* In5AsAlP7 (R3m, rhombohedral): GFN1-xTB (tight binding) conventional cell volume (hexagonal axes) 1036 Å³, number of formula units Z 3, volume per atom 24.66 Å³
* TiV3Mo8 (P-4m2, tetragonal): DFT-PBEsol conventional cell volume (Z = 1) 190.7 Å³
* MnGeO3 (C2/c, monoclinic): DFT (r2SCAN) conventional cell volume (40 atoms) 473.2 Å³, volume per atom 11.83 Å³
* HoPdGe (Imm2, orthorhombic): DFT (r2SCAN) conventional cell volume 686.9 Å³, number of formula units Z 12
* MnInF3 (Pm-3m, cubic): r2SCAN+U conventional cell volume 76.20 Å³, number of atoms in the cell 5, volume per atom 15.24 Å³
* Sr3FeBi2O9 (P-3m1): DFT (r2SCAN) conventional cell volume (15 atoms) 212.9 Å³
* WGe2 (P6222, hexagonal): DFT (r2SCAN) conventional cell volume 135.7 Å³, number of atoms in the cell 9
* Cu4SnSb (R-3m): hybrid DFT (HSE06) conventional cell volume (hexagonal axes, 18 atoms) 308.3 Å³, volume per atom 17.13 Å³
* Au4CoCuSn2 (I4mm, tetragonal): DFT-PBEsol conventional cell volume 270.5 Å³, number of formula units Z 2
* LiMgCuGa (F-43m, cubic): DFT-PBEsol conventional cell volume (Z = 4) 226.9 Å³
* Al3B2As5 (R3m): optB86b-vdW conventional cell volume (hexagonal axes, Z = 3) 583.7 Å³
* AgAlSe2 (P42/m, tetragonal): DFT-PBEsol conventional cell volume (8 atoms) 224.6 Å³